## Gd3 Se2 Si1 [Immm]
r2SCAN+rVV10 results
unit cell volume: 299.0 Å³
number of formula units Z: 2

## rhombohedral K₂Sn₂O₃ [R3̄m]
MACE-MPA-0 (machine-learned potential) results
unit cell volume (hexagonal axes): 482.6 Å³
number of formula units Z: 3

## Ge1 O8 Si1 Zn4 [P3m1]
rigid-ion Morse (force field) results
unit cell volume: 150.0 Å³
number of formula units Z: 1
volume per atom: 10.72 Å³

## Cd2MnTe3 [P63mc]
MACE-MPA-0 (machine-learned potential) results
remark: not the ground state
unit cell volume: 428.6 Å³
number of atoms in the cell: 12
volume per atom: 35.71 Å³

## La3 Sb1 Te2 [Immm]
r2SCAN+rVV10 results
unit cell volume (Z = 2): 410.0 Å³

## TiNb3Al8 [P4/mmm]
DFT (r2SCAN) results
unit cell volume: 576.0 Å³
number of formula units Z: 3

## C6H19N4O7P [P21]
r2SCAN+rVV10 results
unit cell volume (Z = 2): 592.0 Å³
volume per atom: 8.000 Å³

## Bi5 Na1 O18 Ta4 [Cm]
r2SCAN+rVV10 results
unit cell volume: 741.4 Å³
number of atoms in the cell: 56

## Gd2CuMnO6 [P21/c]
DFT (PBE) results
unit cell volume: 229.2 Å³
number of formula units Z: 2

## pyrochlore Sc2Si2O7 [Fd-3m]
DFT (r2SCAN) results
unit cell volume (88 atoms): 804.5 Å³
volume per atom: 9.142 Å³

## Li1 Pt1 Sb1 [P4₂/mmc]
DFT (r2SCAN) results
unit cell volume (6 atoms): 117.8 Å³

## ferroelectric lithium metatantalate [R3c]
PET-OMat-S+D3(BJ) (machine-learned potential) results
unit cell volume (hexagonal axes): 316.4 Å³
number of atoms in the cell: 30
volume per atom: 10.55 Å³

## Sm2O3 [R-3c]
r2SCANh results
unit cell volume (hexagonal axes, Z = 6): 473.4 Å³

## Mo1 N3 V2 [R32]
r2SCAN-L results
unit cell volume (hexagonal axes, 18 atoms): 164.4 Å³
volume per atom: 9.132 Å³

## Au1 Hf2 [I4/mmm]
DFT-LDA results
unit cell volume (Z = 2): 114.7 Å³

## Al5 Cu3 Pt2 [P4/mmm]
DFT (r2SCAN) results
unit cell volume (10 atoms): 135.9 Å³
volume per atom: 13.59 Å³